| Crystal | Space group | Functional | Vibrational entropy at 50 K [J/(mol K)] | Vibrational entropy at 100 K [J/(mol K)] | Vibrational entropy at 200 K [J/(mol K)] | Vibrational entropy at 298 K [J/(mol K)] | Vibrational entropy at 600 K [J/(mol K)] | Vibrational entropy at 1000 K [J/(mol K)] | experimental value |
|---|---|---|---|---|---|---|---|---|---|
| TiMnIrGe | F-43m | DFT-r2SCAN | 6.0 | 28.4 | 75.2 | 110.0 | 176.4 | 226.4 | - |
| SrMoO4 | Cmcm | DFT-r2SCAN | 15.6 | 48.0 | 104.4 | 146.4 | 235.2 | 307.2 | SrMoO4 (I41/a): standard entropy 30.8 cal/(mol K) (298 K) |
| Ti4V2O9 | Cc | r²SCAN+U | 6 | 40 | 144 | 244 | 470 | 652 | - |
| CsCr5Se8 | C2/m | DFT-r2SCAN | 50 | 161 | 347 | 473 | 710 | 886 | - |